Task: estimate the BEEF-vdW result for Fe6TlSn (P4/mmm) (spins alternating (100) planes) (remark: doubtful: it includes the strain energy of another functional's geometry).
Answer: relative energy vs. the run started from ferromagnetic order 185.5 meV per Fe atom